Task: estimate the PBEsol+DMFT result for Co4Ga3Ge in P4/mmm (+1% uniaxial strain along [110], other dimensions held).
Answer: Sommerfeld parameter γ 33.784 mJ/(mol K²)